Calculated properties

formula & symmetry & case & method & atomic volume [Å3/atom] \\
\hline
BaV$_2$P$_2$ & No. 139 & - & LDA & 18.5 \\
ordered TiCoSi$_{0.5}$Ge$_{0.5}$ & No. 26 & 4/4 SL & r²SCAN & 13.2 \\
W$_3$TeO$_{12}$ & No. 1 & - & r2SCAN+rVV10 & 12.2 \\
NbMoAl$_6$ & No. 123 & -3% uniaxial deformation along [001] & HSE06 & 15.0 \\
CsGdCuS$_3$ & No. 63 & - & r2SCAN+rVV10 & 26.3 \\
NiPtAl$_2$ & No. 123 & - & vdW-DF2 & 14.4 \\
NbTaC2 & P3m1 & - & r²SCAN & 14.0 \\
ordered In$_{0.6}$Al$_{0.4}$As & No. 166 & - & PBEsol & 20.8 \\
NbV$_2$CrN$_4$ & No. 65 & - & PET-OMat-S (machine-learned potential) & 9.4 \\
B$_3$CuS$_3$Se & C2/m & - & r²SCAN & 15.0 \\
Y$_2$CuAgSn & No. 38 & at 4 GPa & r²SCAN & 21.4 \\
Ca$_2$LaAu$_3$ & No. 11 & - & r²SCAN & 26.1 \\
Bi$_2$MnHfS$_6$ & No. 14 & - & r2SCAN+rVV10 & 22.9 \\
Au$_2$NiRhO$_4$ & No. 166 & 2/2 SL & r²SCAN & 12.1 \\
Ag$_2$Bi$_2$S$_6$U & C2/m & - & r2SCAN+rVV10 & 23.5 \\
TePI & P3m1 & - & rVV10 & 30.6 \\